Simulation summary

TlAlF4 in I4/mcm, holes; HSE06+SOC; thermopower S with 1e+18 carriers/cm³ at 300 K: 715 μV/K; thermopower S with 1e+19 carriers/cm³ at 300 K: 517 μV/K; thermopower S with 1e+20 carriers/cm³ at 300 K: 320 μV/K; thermopower S with 1e+21 carriers/cm³ at 300 K: 130 μV/K
TaCoSi in Pnma, #62, electrons as charge carriers; HSE06+SOC; thermopower S with 1e+18 carriers/cm³ at 300 K: 10 μV/K; thermopower S with 1e+19 carriers/cm³ at 300 K: 10 μV/K; thermopower S with 1e+20 carriers/cm³ at 300 K: 8 μV/K; thermopower S with 1e+21 carriers/cm³ at 300 K: -14 μV/K
Ba3Nb6Si4O26 in P-62m, electrons; r2SCAN+SOC; thermopower S with 1e+18 carriers/cm³ at 300 K: -634 μV/K; thermopower S with 1e+19 carriers/cm³ at 300 K: -435 μV/K; thermopower S with 1e+20 carriers/cm³ at 300 K: -237 μV/K; thermopower S with 1e+21 carriers/cm³ at 300 K: -34 μV/K
NbSe2Br2 in C2/m, #12, p-type conduction; r2SCAN+SOC (remark: The undoped crystal's own electrons and holes change the coefficient by 10 μV/K or more up to 10¹⁹ per cm³ at 900 K, and the second set's often at heavier doping and lower temperature too. Those values, of which some even have their sign reversed, hang on the gap, and on giving electrons and holes the same relaxation time. r2SCAN usually makes a gap too narrow. HSE06 gives these bands a gap of 1.73 eV); thermopower S with 1e+18 carriers/cm³ at 300 K: 638 μV/K; thermopower S with 1e+19 carriers/cm³ at 300 K: 440 μV/K; thermopower S with 1e+20 carriers/cm³ at 300 K: 246 μV/K; thermopower S with 1e+21 carriers/cm³ at 300 K: 89 μV/K